When Nb4V2Si5 in #72 is calculated with PBEsol+DMFT at 600 K with a fixed double counting, the minimum of the magnetic-ion character at the VBM and at the CBM (DMFT, 0 if gapless or if the gap is set by a wide band) is 0.00 %.
We ran PBEsol+DMFT at 600 K with a fixed double counting on TiTaMn4 in #186 (double counting: fixed, bands: pbesol, kelvin: 600) and found that its minimum of the magnetic-ion character at the VBM and at the CBM (DMFT, 0 if gapless or if the gap is set by a wide band) is 0.00 %.